When orthorhombic intermetallic Rh$_{3}$Au$_{2}$In$_{8}$ (space group Cmmm) is calculated with r²SCAN, the DOS at the Fermi level (SOC included) is 0.37 per eV per atom.